LDA gives orthorhombic silicon(IV) sulfide (uniaxial strain ε = +1.5% along [100]) (remark: doubtful: it relaxed to a cell whose proportions differ from the given one's by over 8%) a total energy per atom referenced to zero strain of 0.059 meV/atom and a uniaxial stress (+ tensile, − compressive) of 0.076 GPa.

r²SCAN predicts that LaCuNb$_2$O$_7$Cl (P4/mmm) has a shear elastic modulus of 54.4 GPa, an elastic modulus (E) of 146 GPa, a transverse contraction ratio of 0.34, a mass density of 5.07 g/cm^3, a bulk modulus of 153 GPa and an A^U of 1.2.

HSE predicts that GaV(P$_2$O$_7$)$_2$ (P$\bar{1}$) has a computed E$_{gap}$ of 2.53 eV.

r2SCAN+rVV10 predicts that NbSe2Br2 (C2/m) has a square root of the a-axis mean-square displacement of Nb at 298 K of 0.089 Å, a u$_{rms}$(Nb) along b at 298 K of 0.079 Å, an rms vibrational amplitude of niobium in the c direction at 298 K of 0.106 Å, a square root of the a-axis mean-square displacement of Se at 298 K of 0.112 Å, a u$_{rms}$(Se) along b at 298 K of 0.109 Å and an rms vibrational amplitude of selenium in the c direction at 298 K of 0.129 Å.

r²SCAN predicts that the cadmium zinc sulfide CdZnS$_2$ (I$\bar{4}$2d) (remark: without LO-TO splitting) has a highest Γ-point phonon frequency of 316 cm⁻¹.

r²SCAN predicts that Ba$_2$Pd$_4$Ge$_3$As (P$\bar{4}$m2) has a colour parameter L* of 80, a redness (a*) of -1, a b* coordinate in CIELAB colour space of 22 and a metric chroma C*$_{ab}$ of 23.

r²SCAN predicts that the 99Ru Mössbauer spectrum of La$_4$RuGa$_3$ intermetallic (Pmm2) has a Ru isomer shift relative to Ru metal of -0.34 mm/s, an electric quadrupole interaction parameter eQV_zz for ruthenium of -0.63 mm/s, a principal component of the electric field gradient at the ruthenium site of -8.18 ×10²¹ V/m² and a Ru-site field-gradient asymmetry parameter of 0.74.

r²SCAN gives a (110)-oriented surface of Cu$_2$BeGeSe$_4$ (I$\bar{4}$2m) (terminated by BeGeSe$_2$ over Se) a work function φ of 5.59 eV.